Ta5NbAs2P4 (space group P1) / PET-MAD-S 1.6 (machine-learned potential) / conventional cell volume (12 atoms) 195.4 Å³
Zn5S3Se2 (space group R3m) / Stillinger-Weber (force field) / conventional cell volume (hexagonal axes, 30 atoms) 630.7 Å³ / volume per atom 21.02 Å³
K4AuI2Cl (space group P2/m) / r2SCAN+D3(BJ)-ATM+SOC / conventional cell volume (Z = 1) 305.1 Å³
Ni9AlAs2 (space group P4/mmm) / r²SCAN / conventional cell volume 133.0 Å³ / number of atoms in the cell 12
Al2O(P2O7) (space group Imm2) / r²SCAN / conventional cell volume (Z = 2) 464.4 Å³
BaSrAsI (space group R3m) / DFT-LDA / conventional cell volume (hexagonal axes, 12 atoms) 431.4 Å³
SrZrO3 (space group Cmcm) / GGA-PBE / conventional cell volume (40 atoms) 566.7 Å³
ZnSeCl (space group P-3m1) / r2SCAN+rVV10 / conventional cell volume (Z = 2) 158.3 Å³
Fe5NiPt4 (space group Pmmm) / r²SCAN / conventional cell volume 134.4 Å³ / number of atoms in the cell 10
Be3MoN4 (space group P-43m) / HSE / conventional cell volume (8 atoms) 70.08 Å³
Sn2MoTe5 (space group P-1) / r2SCAN+rVV10 / conventional cell volume 1918 Å³ / number of atoms in the cell 64
ScNi8P2 (space group C2/m) / r²SCAN / conventional cell volume 255.0 Å³ / number of atoms in the cell 22 / volume per atom 11.59 Å³
AlTaO4 (space group Pbcn) / MACE-MPA-0+D3(BJ) (machine-learned potential) / conventional cell volume 244.1 Å³ / number of atoms in the cell 24
K2Na3AuO4 (space group C2/m) / r2SCAN+rVV10 / conventional cell volume (20 atoms) 325.2 Å³
BiMg4Ga7Sn4N16 (space group I-4) / r2SCANh / conventional cell volume (Z = 2) 832.0 Å³
Zn2Ge3 (space group C2/m) / HSE / conventional cell volume 179.1 Å³ / number of atoms in the cell 10 / volume per atom 17.91 Å³
BaSr2V2O8 (space group R3m) / GGA-PBEsol / conventional cell volume (hexagonal axes) 567.5 Å³ / number of atoms in the cell 39
HfGeO4 (space group P-4m2) / GGA-PBE / conventional cell volume 65.51 Å³ / number of formula units Z 1 / volume per atom 10.92 Å³
Zr2TaTe6 (space group C2/m) / HSE06+D3(BJ) / conventional cell volume (18 atoms) 491.1 Å³
filled skutterudite CeFe4P12 / r²SCAN / conventional cell volume (34 atoms) 467.5 Å³
ordered HgS0.5Te0.5 (space group P3m1) / Stillinger-Weber (force field) / conventional cell volume (4 atoms) 116.0 Å³ / volume per atom 29.00 Å³
CdSnGe2As4 (space group I-4) / GGA-PBEsol / conventional cell volume (Z = 2) 421.4 Å³ / volume per atom 26.34 Å³
Zr2NbCN2 (space group I4/mmm) / r2SCAN+rVV10 / conventional cell volume (12 atoms) 141.4 Å³ / volume per atom 11.78 Å³
CaIrO3-type MgSiO3 / r2SCAN+D3(BJ) / conventional cell volume (20 atoms) 160.3 Å³ / volume per atom 8.013 Å³